First-principles data

crystal; symmetry; case; method; remark; heat of formation [eV/atom]
Al5Pd4Ru; #123; -; r2SCAN; -; -0.89
Hg5NaPd3; #39; -; r2SCAN; -; -0.23
C10H13ClO2; #4; -; r2SCAN+rVV10; -; -0.21
CuNi2Y3; #123; -; LDA; doubtful: it includes the strain energy of another functional's geometry; -0.30
Ca0.25Sr0.75Ta2O6; #62; random solid solution; r2SCAN; -; -3.29
MnPd8Zn2; #71; -; r2SCAN; -; -0.33
LuVO4 (lutetium orthovanadate); #63; -; HSE06; doubtful: it includes the strain energy of another functional's geometry; -3.05
CrHfIr2; #10; -; optB88-vdW; doubtful: it includes the strain energy of another functional's geometry; -0.50